compound, space group, functional, result
Ti2TaAl, "Fm-3m, cubic", rVV10, volume of the unit cell (Z = 4) 271.4 Å³
ordered GaP0.4Sb0.6, "Imm2, orthorhombic", r²SCAN, volume of the unit cell (20 atoms) 501.3 Å³; volume per atom 25.07 Å³
Nb2WMo, "Pmm2, orthorhombic", PET-MAD-S 1.6 (machine-learned potential), volume of the unit cell 135.5 Å³; number of formula units Z 2
tungsten(VI) sulfide, "Im-3, cubic", r²SCAN, volume of the unit cell 612.1 Å³; number of atoms in the cell 32
La4AsTe7, "P-4m2, tetragonal", SevenNet-0 (machine-learned potential), volume of the unit cell 374.6 Å³; number of formula units Z 1
Cd2SSe, "P3m1, trigonal", PET-MAD-S 1.6+D3(BJ) (machine-learned potential), volume of the unit cell 106.4 Å³; number of formula units Z 1
Hf2Zr2CN, "Cmmm, orthorhombic", r2SCAN+SOC, volume of the unit cell 194.4 Å³; number of atoms in the cell 12
BaDy2CuO5, Pnma, RPBE, volume of the unit cell (Z = 4) 522.0 Å³